DFT results

* Tm₂CoGe₂ (C2/m): r²SCAN (remark: 4f moments left out) relative change in magnetic moment per unit volumetric strain, (dM/M)/(dV/V) 9.35, K 99.8 GPa